At the r2SCAN+rVV10 level, R-3m PdCoO2(01-12) on F-43m NbRuSb(110) (remark: this method failed a lab check: work of separation) shows an interfacial work of separation of 2.85 J m⁻².